When NbFeSb(110) (F-43m) grown on PbBi2S4(001) (Pnma) is calculated with r2SCAN+rVV10, the W_sep is 2.03 J/m², the minimum atom–atom distance between film and substrate is 2.21 Å and the interfacial dipole is -0.88 eV.
When YZn(110) (Pm-3m) grown on SrCaSn(100) (Pnma), lattice match 3 is calculated with r2SCAN+rVV10 (remark: this method failed a lab check: work of separation), the W_sep is 1.28 J/m².
We ran r2SCAN+rVV10 on TlInSe2(110) (I4/mcm) grown on ScAl3C3(0001) (P63/mmc) and found that its W_sep is 1.38 J/m² and its minimum atom–atom distance between film and substrate is 2.64 Å.
When I4/mmm BaO2(110) on P63/mmc BN(0001) is calculated with r2SCAN+rVV10, the W_sep is 0.41 J/m², the minimum atom–atom distance between film and substrate is 3.12 Å and the interfacial dipole is -0.06 eV.
We ran r2SCAN+rVV10 on W(100) (Im-3m) grown on Cu3Sn(001) (Pmmn), lattice match 2 and found that its W_sep is 3.97 J/m², its minimum atom–atom distance between film and substrate is 2.51 Å and its V_CPD is -0.223 eV.
When TbHg(110) (Pm-3m) grown on ZnS(110) (F-43m) is calculated with r2SCAN+rVV10 (remark: this method failed a lab check: work of separation), the W_sep is 1.80 J/m².
When Nb3Se4(11-20) (P63/m) grown on PtTe(0001) (R-3m), lattice match 2 is calculated with r2SCAN+rVV10, the W_sep is 0.420 J/m², the minimum atom–atom distance between film and substrate is 2.97 Å and the V_CPD is -0.0866 eV.
When Pnma LaInO3(100) on Fd-3m Ge(110) is calculated with r2SCAN+rVV10, the W_sep is 1.49 J/m², the minimum atom–atom distance between film and substrate is 1.85 Å and the interfacial dipole is -0.607 eV.
When Cu3Al(001) (Pmmn) grown on YP(100) (Fm-3m) is calculated with r2SCAN+rVV10, the W_sep is 1.98 J/m², the minimum atom–atom distance between film and substrate is 2.25 Å and the V_CPD is 0.883 eV.
When RbCl(100) (Fm-3m) grown on SrH2(001) (Pnma), lattice match 2 is calculated with r2SCAN+rVV10, the W_sep is 0.394 J/m², the minimum atom–atom distance between film and substrate is 2.72 Å and the interfacial dipole is -0.588 eV.
When ScGe2(010) (Cmcm) grown on Co2MnSi(110) (Fm-3m) is calculated with r2SCAN+rVV10, the W_sep is 3.37 J/m², the minimum atom–atom distance between film and substrate is 2.41 Å and the V_CPD is 0.37 eV.
When Sr(0001) (P63/mmc) grown on NdCd(100) (Pm-3m), lattice match 2 is calculated with r2SCAN+rVV10, the W_sep is 1.52 J/m², the minimum atom–atom distance between film and substrate is 3.32 Å and the V_CPD is -1.34 eV.
When MgCl2(0001) (P-3m1) grown on YOF(0001) (R-3m) is calculated with r2SCAN+rVV10, the W_sep is 0.326 J/m², the minimum atom–atom distance between film and substrate is 3.19 Å and the interfacial dipole is -0.418 eV.
We ran r2SCAN+rVV10 on BN(110) (F-43m) grown on MgSiN2(010) (Pna21) and found that its W_sep is 0.93 J/m², its minimum atom–atom distance between film and substrate is 1.46 Å and its interfacial dipole is 1.35 eV.
We ran r2SCAN+rVV10 on P63/mmc Ti3Al(0001) on I4/mcm CuAl2(110) and found that its W_sep is 3.68 J/m², its minimum atom–atom distance between film and substrate is 2.59 Å and its V_CPD is -0.0448 eV.
We ran r2SCAN+rVV10 on Fm-3m NdSe(100) on P4/mmm MnPd(001) and found that its W_sep is 2.23 J/m², its minimum atom–atom distance between film and substrate is 3.00 Å and its V_CPD is -1.67 eV.
We ran r2SCAN+rVV10 on HgIn(01-12) (R-3m) grown on Ti3Al(10-10) (P63/mmc) and found that its W_sep is 2.51 J/m², its minimum atom–atom distance between film and substrate is 2.74 Å and its V_CPD is 0.516 eV.
When CuPd(110) on diamond-structured C(111) is calculated with r2SCAN+rVV10 (remark: this method failed its lab check), the W_sep is 1.93 J/m², the work of adhesion W_ad (at most 2γ_metal) is 1.93 J/m² and the Young–Dupré contact angle is 90 °.
We ran r2SCAN+rVV10 on P42/mnm GeO2(100) on P4/nmm PbClF(001) and found that its W_sep is 0.23 J/m², its minimum atom–atom distance between film and substrate is 3.11 Å and its interfacial dipole is 0.06 eV.
We ran r2SCAN+rVV10 on AgGaSe2(101) (I-42d) grown on CdGeAs2(101) (I-42d), lattice match 2 and found that its W_sep is 0.70 J/m², its d_min across the interface is 2.40 Å and its interfacial dipole is 0.09 eV.
We ran r2SCAN+rVV10 on NiAl(110) on CaO(110) (remark: this method failed a lab check: a work of adhesion's change between two substrates) and found that its W_sep is 1.62 J/m², its work of adhesion W_ad (at most 2γ_metal) is 1.62 J/m² and its Young–Dupré contact angle is 101 °.
When Si(100) (Fd-3m) grown on RbLaO2(0001) (R-3m), lattice match 3 is calculated with r2SCAN+rVV10, the W_sep is 0.452 J/m², the minimum atom–atom distance between film and substrate is 3.66 Å and the interfacial dipole is 3.61 eV.
When P-6m2 GaSe(0001) on P63mc ZnO(0001)A is calculated with r2SCAN+rVV10, the W_sep is 0.467 J/m², the minimum atom–atom distance between film and substrate is 2.85 Å and the interfacial dipole is -0.678 eV.
When MoS2(0001) (P63/mmc) grown on MoO3(100) (Pnma) is calculated with r2SCAN+rVV10, the W_sep is 0.230 J/m², the minimum atom–atom distance between film and substrate is 3.13 Å and the interfacial dipole is -1.02 eV.
When MgSb2O6(001) (P42/mnm) grown on ThO2(111) (Fm-3m) is calculated with r2SCAN+rVV10, the W_sep is 1.56 J/m², the minimum atom–atom distance between film and substrate is 1.99 Å and the interfacial dipole is 1.18 eV.
We ran r2SCAN+rVV10 on InAs(110) (F-43m) grown on CaB2O4(001) (Pbcn) and found that its W_sep is 0.38 J/m², its minimum atom–atom distance between film and substrate is 2.24 Å and its interfacial dipole is 0.84 eV.
When NaBr(100) (Fm-3m) grown on InN(11-20) (P63mc) is calculated with r2SCAN+rVV10, the W_sep is 1.00 J/m², the minimum atom–atom distance between film and substrate is 2.35 Å and the interfacial dipole is -0.965 eV.
When LaZn(100) (Pm-3m) grown on ZnIn2Te4(100) (I-4) is calculated with r2SCAN+rVV10 (remark: this method failed a lab check: work of separation), the W_sep is 1.66 J/m².
When Cu3Au(111) on 4H-structured SiC(10−10) is calculated with r2SCAN+rVV10 (remark: this method failed its lab check), the W_sep is 2.53 J/m², the work of adhesion W_ad (at most 2γ_metal) is 2.53 J/m² and the Young–Dupré contact angle is 56 °.
When TiC(100) (Fm-3m) grown on BeO2H2(011) (P212121) is calculated with r2SCAN+rVV10 (remark: this method failed a lab check: work of separation), the W_sep is 0.598 J/m².
We ran r2SCAN+rVV10 on Fm-3m Cu(100) on Pm-3n Nb3Pt(100) and found that its W_sep is 4.08 J/m², its minimum atom–atom distance between film and substrate is 2.53 Å and its V_CPD is 0.127 eV.
When Ir(111) on zinc blende-structured BN(110) is calculated with r2SCAN+rVV10 (remark: this method failed its lab check), the W_sep is 2.04 J/m², the work of adhesion W_ad (at most 2γ_metal) is 2.04 J/m² and the Young–Dupré contact angle is 107 °.